DFT results

[r2SCAN+U] Na2NpO3 (C2/m): formation energy per atom = -2.67 eV atom⁻¹
[DFT-r2SCAN] NaLi3Zn2Ge2Se8 (P1): formation energy per atom = -0.89 eV atom⁻¹
[r2SCAN+rVV10] HgScF5 (Immm): formation energy per atom = -3.09 eV atom⁻¹
[DFT-r2SCAN] Co8Si15P (F-43m), no spin: formation energy per atom = -0.40 eV atom⁻¹
[r2SCANh] FeF3 (I-4): formation energy per atom = -2.50 eV atom⁻¹ [observed: FeF3 (D0_12, R-3c): formation enthalpy = -1041.8 kJ/mol (298 K)]
[PET-OMat-S (machine-learned potential)] tetragonal TaFe2Pt (P4/mmm): formation energy per atom = -0.32 eV atom⁻¹
[DFT-r2SCAN] LaRhC2 (Cc): formation energy per atom = -0.45 eV atom⁻¹
[optB88-vdW] orthorhombic Zr2HgN (Cmcm) (remark: doubtful: it includes the strain energy of another functional's geometry): formation energy per atom = -1.13 eV atom⁻¹
[r2SCAN+rVV10] monoclinic Y5C2As4 (C2/m): formation energy per atom = -1.39 eV atom⁻¹
[SOGGA] orthorhombic La3LuNi4Sn2 (Amm2) (remark: doubtful: it includes the strain energy of another functional's geometry): formation energy per atom = -0.55 eV atom⁻¹
[DFT-r2SCAN] orthorhombic Ca3NiCu2 (Pnma): formation energy per atom = -0.08 eV atom⁻¹
[r2SCAN+rVV10] tetragonal Ni5SbTe2 (I4/mmm): formation energy per atom = -0.19 eV atom⁻¹
[DFT-r2SCAN] tetragonal In2GaAs3 (I-4m2): formation energy per atom = -0.39 eV atom⁻¹
[DFT-r2SCAN] tetragonal ZnNi2O4 (I41/amd): formation energy per atom = -1.27 eV atom⁻¹
[DFT-r2SCAN] D022 MoNi3 (I4/mmm): formation energy per atom = -0.03 eV atom⁻¹
[MACE-MPA-0 (machine-learned potential)] monoclinic In2Hf2O7 (C2/m): formation energy per atom = -2.68 eV atom⁻¹